Formula, Space group, System, Theory, Remark, Result
C2/m CuAl(11-2) on Fm-3m ZrO2(110), -, -, r2SCAN+rVV10 with HSE06 band edges, this method failed a lab check: a barrier's change between two metals on one substrate, electron Schottky barrier 0.36 eV; hole Schottky barrier 4.64 eV
Ca2La4Bi3N2, I4/mmm, -, r2SCAN+rVV10, -, La 5d orbital occupancy per atom 1.8; occupied La 5d band centre relative to EF -2.56 eV; La 4f orbital occupancy per atom 0.2; occupied La 4f band centre relative to EF -2.03 eV; Bi 6s orbital occupancy per atom 1.7; occupied Bi 6s band centre relative to EF -10.66 eV
Gd3TaO7, Cmcm, -, r2SCAN, -, compression modulus 147 GPa
Li2SrNpCl8, P2/m, -, r2SCAN+rVV10, -, energy above the ground-state hull 60 meV/atom; E_coh per atom 4.01 eV atom⁻¹; crystal density 3.27 g/cc; E_form (SOC) -2.296 eV atom⁻¹
"interface of Ga0.6875Al0.3125As with AlP0.0625As0.9375, strained to GaAs (001)", -, -, HSE06 + spin-orbit coupling, -, conduction band offset of AlP0.0625As0.9375 with respect to Ga0.6875Al0.3125As -0.165 eV; valence band offset of Ga0.6875Al0.3125As with respect to AlP0.0625As0.9375 0.434 eV; calculated energy gap of Ga0.6875Al0.3125As 1.72 eV; calculated energy gap of AlP0.0625As0.9375 1.99 eV
Ga3AlP2As2, P3m1, +1.6% uniaxial strain along [1-100], PBEsol, doubtful, εs 13
HfPd6Cu2, C2/m, -, r2SCAN, -, bare conduction-electron plasma energy Ep 3.99 eV; minimum Drude plasma frequency over polarization directions 3.58 eV; localised surface plasmon Q factor (−ε1/ε2) for 633 nm light 0.26; total solar absorptance of an opaque surface 37 %; luminous transmittance T_lum for a 10 nm thin film 22 %; energy width ΔE of the hyperbolic window 0.00 eV
La6YAl, P4/mmm, -, r2SCAN, -, shear modulus 18.2 GPa; elastic modulus 45.8 GPa; Poisson ratio 0.26; crystal density 5.85 g/cc; bulk modulus of elasticity 31.7 GPa; Ranganathan–Ostoja-Starzewski anisotropy index 0.56
LiAlGeSiN4, Pc, -, r2SCAN, -, heat of formation -1.1 eV atom⁻¹
Hf2AlC MAX phase, -, pair: Al Hf, "a learned potential, in random cells that it relaxed and DFT didn't", -, "ordering energy from a machine-learning potential, with cells relaxed by the potential rather than by DFT 415 meV/atom"
gallium oxide (01-12) (R-3c) with a nickel monosilicide (001) (Pnma) overlayer, -, -, r2SCAN+rVV10, this method failed a lab check: work of separation, work of separation per unit area 1.95 J m⁻²
BaCaBi3, Pnna, -, r2SCAN+rVV10, -, "ħω_p 2.37 eV; Fermi-surface rms average of vF 5.43 ×10⁵ m/s; resistivity–mean free path product (ρλ) 50.9 ×10⁻¹⁶ Ω m²; ωp,min 1.59 eV; largest principal value of ωp 2.93 eV; ρλ product along the best axis 35.4 ×10⁻¹⁶ Ω m²"